Calculated properties

PBEsol+DMFT gives manganese-site chromium in intermetallic MnPt$_{3}$ (No. 194) (25% Cr doping) a largest lasting moment of a d shell in the paramagnet of 3.895 μB and a largest instantaneous moment of a d shell of 4.011 μB.
PBEsol+DMFT gives Ta2WVSe8 (#156) (keeping the Ta2WVS8 lattice) a largest lasting moment of a d shell in the paramagnet of 0.533 μB, a largest instantaneous moment of a d shell of 1.867 μB and a mass enhancement of the quasiparticles of 1.186.
PBEsol+DMFT gives Mn5Ge (P-3m1) a largest lasting moment of a d shell in the paramagnet of 3.557 μB and a largest instantaneous moment of a d shell of 3.714 μB.
PBEsol+DMFT gives a neutral tin monovacancy in Mn$_{2}$AgSnSe$_{4}$ (manganese silver tin selenide) (No. 121) (32-atom host supercell) a largest lasting moment of a d shell in the paramagnet of 4.392 μB and a largest instantaneous moment of a d shell of 4.445 μB.
PBEsol+DMFT predicts that CsRbNiC$_{2}$ (cesium rubidium nickel carbide) (No. 187) (fixed CsRbPtC$_{2}$ cell) has a largest lasting moment of a d shell in the paramagnet of 0.000 μB and a largest instantaneous moment of a d shell of 0.910 μB.
PBEsol+DMFT predicts that intermetallic Zr$_{3}$Rh$_{2}$Cu (No. 123) has a largest lasting moment of a d shell in the paramagnet of 0.086 μB, a largest instantaneous moment of a d shell of 1.233 μB and a mass enhancement of the quasiparticles of 1.034.
PBEsol+DMFT predicts that ZrVPt2Se8 (P2/m) has a largest lasting moment of a d shell in the paramagnet of 1.315 μB, a largest instantaneous moment of a d shell of 2.111 μB and a mass enhancement of the quasiparticles of 2.292.
PBEsol+DMFT gives zinc-site rhodium in cubic ZnS (6.25% Rh doping) a largest lasting moment of a d shell in the paramagnet of 2.300 μB and a largest instantaneous moment of a d shell of 2.417 μB.
PBEsol+DMFT predicts that the (1 0 1) face of Fe$_{3}$B$_{2}$ (iron boride) (No. 127) (film 3.8 angstroms in thickness) has a largest lasting moment of a d shell in the paramagnet of 1.913 μB, a largest instantaneous moment of a d shell of 2.409 μB and a mass enhancement of the quasiparticles of 3.482.
PBEsol+DMFT gives SrNiPdSi (strontium nickel palladium silicide) (No. 164) a largest lasting moment of a d shell in the paramagnet of 0.055 μB, a largest instantaneous moment of a d shell of 0.948 μB and a mass enhancement of the quasiparticles of 1.136.
PBEsol+DMFT predicts that Ca$_{2}$MnO$_{3}$ (calcium manganese oxide) (No. 71) ([010] axis strained uniaxially by +1.2%) has a largest lasting moment of a d shell in the paramagnet of 4.863 μB and a largest instantaneous moment of a d shell of 4.877 μB.
PBEsol+DMFT predicts that intermetallic NbRu$_{2}$ (No. 227) has a largest lasting moment of a d shell in the paramagnet of 0.138 μB, a largest instantaneous moment of a d shell of 1.752 μB and a mass enhancement of the quasiparticles of 1.192.
PBEsol+DMFT predicts that Fe2CoAlC (P4/mmm) (at 1.5 GPa) has a largest lasting moment of a d shell in the paramagnet of 0.633 μB, a largest instantaneous moment of a d shell of 1.808 μB and a mass enhancement of the quasiparticles of 1.866.
PBEsol+DMFT gives neutral hydrogen in an interstitial position in CoNiCr$_{4}$S$_{8}$ (cobalt nickel chromium sulfide) (No. 119) (28-atom host supercell) a largest lasting moment of a d shell in the paramagnet of 2.796 μB and a largest instantaneous moment of a d shell of 3.114 μB.
PBEsol+DMFT predicts that VMoN (vanadium molybdenum nitride) (No. 157) has a largest lasting moment of a d shell in the paramagnet of 0.251 μB, a largest instantaneous moment of a d shell of 1.813 μB and a mass enhancement of the quasiparticles of 1.260.
PBEsol+DMFT gives intermetallic NbZr$_{3}$ (No. 25) (fixed HfZr$_{3}$ cell) a largest lasting moment of a d shell in the paramagnet of 0.253 μB, a largest instantaneous moment of a d shell of 1.813 μB and a mass enhancement of the quasiparticles of 1.062.